Computed values

VSi2C3 [P3m1] | LAK | density of states within about 0.2 eV of the Fermi energy: 0.180 states/eV per atom | spin polarisation near the Fermi level: 72.93 % | largest on-site spin moment: 0.924 μ_B
Cu3CdZn2O6 [P3m1] | PBEsol (remark: doubtful) | largest on-site spin moment: 0.164 μ_B
In2CuCoNi2 [P3m1], (0001)-plane biaxial strain: +3% | r2SCAN | density of states within about 0.2 eV of the Fermi energy: 0.462 states/eV per atom | spin polarisation near the Fermi level: -11.66 % | largest on-site spin moment: 1.523 μ_B
TlH2PO3Se [Cm] | HSE06 | theoretical Eg: 3.9 eV
Au2Pd6O9 [C2/c] | r2SCAN | net magnetization: 0.0 μB per atom
AlZn8Mg3 [R3m] | r²SCAN+SOC (remark: doubtful) | density of states within about 0.4 eV of the Fermi energy: 0.251 states/eV per atom
InLaO3 [P21/m] | r2SCAN | ratio of bulk to shear moduli (K/G): 2.15 | longitudinal sound velocity vL: 4.91 km/s | transverse acoustic velocity: 2.63 km/s | vm: 2.94 km/s | Debye temp.: 345 K | minimum lattice contribution to the thermal conductivity: 0.88 W/m·K
Cu2Ca3Si4 [C2/m] | r2SCAN | unscreened Drude plasma energy: 3.62 eV | lowest unscreened intraband plasma energy over electric-field directions: 2.14 eV | lowest bulk plasmon energy: 13.88 eV | total solar absorptance of an opaque surface: 56 % | daylight transmittance of a 10 nm film: 36 % | bandwidth of hyperbolic dispersion: 0.00 eV
Li6UO6 [R-3m], +3% uniaxial strain along [1-100] | r2SCAN | ε(0): 7
Hf4PdZn3 [P4/mmm] | r2SCAN | ε1 at 633 nm: -2.0 | imaginary part of the dielectric function at 633 nm: 24
Sn6Ru4Y [I-42m] | r2SCAN | Tc (μ* = 0.10): 1.3 K | Tc (μ* = 0.16): 0.34 K
Sc5Ge2Se2 [Cmce] | r2SCAN | free-carrier plasma frequency: 1.93 eV | Fermi-surface rms average of vF: 2.19 ×10⁵ m/s | product of electrical resistivity ρ and carrier mean free path λ: 31.9 ×10⁻¹⁶ Ω m² | lowest plasma frequency ωp: 1.85 eV | maximum plasma frequency: 2.03 eV | best-axis ρλ: 28.8 ×10⁻¹⁶ Ω m²